First-principles data

- CoNiSn (P-62m): PBEsol+DMFT largest screened d-shell local moment in the paramagnetic phase 0.525 μB, largest instantaneous d-shell magnetic moment 1.479 μB, quasiparticle mass enhancement 1/Z 1.832
- Co4Ga3Ge (R3): PBEsol+DMFT largest screened d-shell local moment in the paramagnetic phase 0.297 μB, largest instantaneous d-shell magnetic moment 1.399 μB, quasiparticle mass enhancement 1/Z 1.550